[PBEsol] Pd₃RhNi₄As₂P₂ (I4mm, No. 107): cell volume V (Z = 2) = 309.8 Å³